First-principles data

| crystal | symmetry | system | functional | formation energy of a close antisite pair [eV] |
|---|---|---|---|---|
| Mg$_{5}$MnRh$_{6}$ | Cmmm | interchange of one Mg atom and one Mn atom, charge: 0 | r²SCAN | 0.09 |
| Pd4S | P-421c | Pd and S on each other's sites, charge: 0 | r²SCAN | 2.58 |
| Ca$_{2}$PdGa | R3m | interchange of one Ga atom and one Pd atom, charge: 0 | r2SCAN+rVV10 | 0.37 |
| Y$_{2}$Cu(SO$_{4}$)$_{2}$(TeO$_{3}$)$_{2}$ | P$\bar{1}$ | interchange of one Te atom and one Y atom, charge: 0 | r²SCAN | 2.24 |